DFT (PBEsol) gives orthorhombic Sc₃CoC₄ [Immm] a unit-cell volume of 172.2 Å³ and a number of formula units Z of 2.
EAM (force field) predicts that tetragonal Pd₃Au [I4/mmm] has a volume of the conventional unit cell of 122.2 Å³ and a number of formula units Z of 2.
rSCAN gives trigonal HfTa₅C₆ [P3̄m1] a volume of the conventional unit cell (Z = 1) of 135.4 Å³ and a volume per atom of 11.28 Å³.
DFT (PBEsol) predicts that NiAs-type VS [P63/mmc] has a unit cell volume of 51.06 Å³ and a number of atoms in the cell of 4.